Computed values

B4 Dy1 Mo1 [Pbam, orthorhombic] was studied in r²SCAN, quasi-harmonic to first order, at constant pressure, with the electrons' part, if any, where its Cp(300 K) from r2SCAN equals 99.0 J/(mol K).

Within r²SCAN, quasi-harmonic to first order, at constant pressure, with the electrons' part, if any, B4 Co1 Mo1 [P6̄m2, hexagonal] is found to have a Cp(300 K) from r2SCAN of 100.2 J/(mol K).

Within r²SCAN+rVV10, harmonic, Be2P2O7 [C2] (element: O) is found to have a r2SCAN zero-point vibrational energy of 111.6 meV/atom, a lattice vibrational entropy (r2SCAN, T = 298 K) of 128 J/(mol K), a lattice specific heat at 298 K in the harmonic approximation (r2SCAN) of 152 J/(mol K) and a r2SCAN O-projected mean phonon frequency ⟨ω⟩ of 563 cm⁻¹.

Within PBEsol, harmonic, at constant volume, o-LiMnO₂ is found to have a vibrational heat capacity at 298 K from PBEsol harmonic phonon calculations of 77.6 J/(mol K).